Computed values

At the DFT (r2SCAN) level, normal spinel lithium zinc chloride shows a strongest infrared line of 238 cm-1, a strongest infrared line's intensity of 1787 km/mol, a total infrared intensity of 1922 km/mol and a highest polar longitudinal frequency of 368 cm-1.